First-principles data

* RbSb<sub>2</sub>Se<sub>4</sub> (P-1): an optimally tuned hybrid (PBE-based, with a spin-orbit correction) min. direct gap minus E<sub>g</sub> (optimally tuned hybrid DFT) 0.40 eV
* AgCuAl2Te4 (I-4): an optimally tuned hybrid (PBE-based, with a spin-orbit correction) min. direct gap minus E<sub>g</sub> (optimally tuned hybrid DFT) 0.00 eV